First-principles data

Calculations on the (110) facet of Cr1 Ga1 Nb1 O6 (space group P42nm) (outermost layer 3 O, subsurface Ga2Cr2Nb2O6, from the bulk band edges) with HSE06 yield a valence band maximum below the vacuum level of 7.57 eV. Calculations on Br6 Mg1 Pa1 (space group C2/m) with HSE06 yield a computed band gap of 3.24 eV. Calculations on SrNiRuO6 (space group C2) with r²SCAN+U yield a C44 of 36.2 GPa, a C55 of 39.3 GPa, a C66 of 47.8 GPa, a C15 of -20.0 GPa, a C25 of 18.5 GPa and a C35 of -1.1 GPa. Calculations on As1 Sc4 Te3 (space group Cmmm) with r²SCAN yield a % change in a per 1% change in cell volume of 0.31, a percent change in lattice parameter b per 1% change in volume of 0.35 and a per cent change in c-axis length for a unit-cell volume change of 1 per cent of 0.34. As measured, CrO2 (P42/mnm) has a saturation moment per atom of 0.677 μB (0 K). With PBE+U, we obtain for rutile chromium(IV) oxide a magnetic moment of 0.67 μB per atom. Calculations on ordered Rh2As0.5P0.5 (space group P4/mmm) with r²SCAN yield a wavelength at the reflectance minimum of 410 nm and a dip reflectivity R_dip of 35 %. Calculations on In2GaAsSb2 (space group P3m1) with GGA-PBEsol (remark: without LO-TO splitting) yield an ω_max(Γ) of 212 1/cm. With LDA, we obtain for the (001) facet of dilithium oxide (space group P42/mnm) (13.8 Å slab) a valence band maximum below the vacuum level of 5.22 eV. Calculations on the nitrogen–zirconium complex (N_O–Zr_Al) in α-aluminum(III) oxide with r²SCAN yield a (2+/+) double donor level above the valence band of 0.11 eV, a (+/0) donor level above the valence band of 1.40 eV, a (0/-) acceptor level above the valence band of 6.21 eV and a (-/2-) double acceptor level above the valence band of 7.30 eV. With r²SCAN, we obtain for Cu1 Mg1 Ru1 Zn1 (space group Pmmm) a bulk modulus B_0 of 137 GPa. With r²SCAN, we obtain for Ir7 Si6 Zr4 (space group Im-3m) a shear elastic modulus of 118 GPa, a Young's modulus of 301 GPa, a Poisson ratio (ν) of 0.28, a calculated density of 11.9 g/cc, an incompressibility K of 226 GPa and an A^U of 0.13. With rVV10, we obtain for cobalt(II) antimonate (space group P42/mnm) (remark: in its own antiferromagnetic order) a magnetic moment of 0.00 μB per atom. Calculations on a-Mg0.51Si0.49O1.49 with HSE06 (remark: a learned potential made the glass) yield a computed E_g (with band tails) of 5.303 eV. Calculations on Ag2Zn2Ga (space group C2/c) with r²SCAN yield a per-atom electron population of the occupied Ga(4p) states of 3.1 and a centre of gravity of the occupied Ga 4p states with respect to the Fermi energy of -3.69 eV. With r²SCAN, we obtain for Ca2 Mg1 O6 Rh1 (space group C2/m) an effective mass of electrons of 0.86 m0. With r²SCAN+rVV10, we obtain for As2 Pd1 Sn4 (space group C2/m) a reflectivity for light of wavelength 450 nm of 52 %, a reflectivity for light of wavelength 550 nm of 53 %, a reflectivity for light of wavelength 633 nm of 53 % and a reflectivity for light of wavelength 650 nm of 53 %. Calculations on As1 Ba2 In1 Sb1 (space group P21/m) with r²SCAN+rVV10 yield an imaginary part of the interband dielectric function at 0.5 eV of 4.2, an imaginary part of the interband dielectric function at 0.75 eV of 6.7, an imaginary part of the interband dielectric function at 1 eV of 4.5, an imaginary part of the interband dielectric function at 1.25 eV of 5.3, an imaginary part of the interband dielectric function at 1.5 eV of 6.6 and an imaginary part of the interband dielectric function at 2 eV of 11. With r²SCAN, we obtain for Ge6 N1 V10 (space group P-31m) a magnetic moment of 0.04 μB per atom. Calculations on Y3ScO6 (space group Ia-3) with r²SCAN0 yield a formation enthalpy of -3.90 eV atom⁻¹. Calculations on Nb5Hf (space group C2/m) (-1% uniaxial strain along [100]) with PET-OMat-S (machine-learned potential) yield a lowest optical phonon frequency at Γ (imaginary shown as negative) of 93.76 1/cm. With r²SCAN, we obtain for Ga1 N1 Nb2 (space group P63/mmc) a C11 of 327 GPa, a C12 of 163 GPa, a C13 of 142 GPa, a C33 of 367 GPa and a C44 of 148 GPa. With r²SCAN+rVV10, we obtain for Ba1 Cd1 Sb2 Yb1 (space group Cmc21) a C11 of 86.4 GPa, a C12 of 39.5 GPa, a C13 of 21.9 GPa, a C22 of 70.9 GPa, a C23 of 14.6 GPa and a C33 of 69.1 GPa. Calculations on Br1 I2 In1 (space group P-1) with r²SCAN+rVV10 yield a volume per atom of 36.6 Å3/atom. Calculations on a substitutional calcium impurity at the zirconium site in Ruddlesden-Popper Ba2ZrO4 (1/5 substitution) with optB86b-vdW (remark: doubtful: it includes the strain energy of another functional's geometry) yield a substitutional energy of 6.60 eV. With r²SCAN, we obtain for Hf5 In1 Rh6 (space group Immm) a Fermi-level density of states of 0.59 per eV per atom. With r²SCAN+rVV10, we obtain for C16H8Cl2N6NiO4 (space group P-1) a formation enthalpy of -0.26 eV atom⁻¹. Calculations on Ga1 Rh1 Ru1 Y2 (space group Imm2) with r²SCAN (remark: metallic, and in good metals electrons carry most of the heat) yield a Pugh's ductility index (B/G) of 3.23, a longitudinal acoustic velocity of 4.68 km s⁻¹, a S-wave velocity V_S of 2.19 km s⁻¹, a mean sound velocity v_m of 2.47 km s⁻¹, a Debye temperature of 271 K and a minimum phonon thermal conductivity of 0.69 W m-1 K-1. Calculations on Cd1 Mn1 Pd1 Ti1 (space group Pmmm) (+0.75% isotropic strain within the (010) plane) with GGA-PBEsol (remark: doubtful) yield a magnetic moment of 0.29 μB per atom. Calculations on Al1 Nb1 Ti1 W1 (space group P4mm) (pressure: 5 GPa) with r²SCAN yield a lowest optical phonon frequency at Γ (imaginary shown as negative) of 160.0 1/cm. Calculations on Ag1 Al5 Se8 (space group C2) with r²SCAN yield a convex hull distance ΔE_hull of 9 meV/atom, an E_coh of 3.85 eV atom⁻¹ and a calculated density of 4.17 g/cc. With LAK, we obtain for ZrAgIn2 (space group P4/mmm) a formation enthalpy of -0.24 eV atom⁻¹. With r²SCAN, we obtain for N3 Sc1 W1 (space group P21/m) (for T = 600 K) a frequency at 50% cumulative lattice thermal conductivity for 100 nm grains of 97 1/cm and a frequency at 90% cumulative lattice thermal conductivity for 100 nm grains of 374 1/cm.